Computed values

Task: estimate the r2SCAN meta-GGA result for LaY2Fe9 in No. 166.
Answer: magnetic moment per formula unit 18.55 μB